DFT results

AgCuHgGeS4 in I-4 by r2SCAN meta-GGA -> pressure shift rate of the highest-frequency vibrational mode 7.7 cm-1/GPa, mode gamma of the highest-energy phonon 1.45, lowest mode gamma of vibrations at 50 cm-1 or higher 0.3, bulk modulus 69 GPa
Fe4GaAl5 in Pmmm by r2SCAN meta-GGA -> pressure shift rate of the highest-frequency vibrational mode 5.6 cm-1/GPa, mode gamma of the highest-energy phonon 1.52, lowest mode gamma of vibrations at 50 cm-1 or higher 0.93, bulk modulus 109 GPa
rubidium cobalt trichloride in P6_3/mmc by r2SCAN+U+rVV10 -> pressure shift rate of the highest-frequency vibrational mode 10.7 cm-1/GPa, mode gamma of the highest-energy phonon 0.89, lowest mode gamma of vibrations at 50 cm-1 or higher 0.3, bulk modulus 24 GPa
B19 WIr in Pmma by r2SCAN meta-GGA -> pressure shift rate of the highest-frequency vibrational mode 1.5 cm-1/GPa, mode gamma of the highest-energy phonon 2.83, lowest mode gamma of vibrations at 50 cm-1 or higher 1.2, bulk modulus 358 GPa
kukharenkoite-(La) (Ba2La(CO3)3F) by r2SCAN meta-GGA -> pressure shift rate of the highest-frequency vibrational mode 6.4 cm-1/GPa, mode gamma of the highest-energy phonon 0.30, lowest mode gamma of vibrations at 50 cm-1 or higher -0.04, bulk modulus 70 GPa
ScGe3 in Cmcm by r2SCAN meta-GGA -> pressure shift rate of the highest-frequency vibrational mode 4.6 cm-1/GPa, mode gamma of the highest-energy phonon 1.50, lowest mode gamma of vibrations at 50 cm-1 or higher 0.8, bulk modulus 86 GPa
La2MgGeO6 in R-3 by r2SCAN meta-GGA -> pressure shift rate of the highest-frequency vibrational mode 6.7 cm-1/GPa, mode gamma of the highest-energy phonon 1.54, lowest mode gamma of vibrations at 50 cm-1 or higher -0.51, bulk modulus 168 GPa
Co2TiSi in Fm-3m by r2SCAN meta-GGA -> pressure shift rate of the highest-frequency vibrational mode 2.9 cm-1/GPa, mode gamma of the highest-energy phonon 1.95, lowest mode gamma of vibrations at 50 cm-1 or higher 1.76, bulk modulus 217 GPa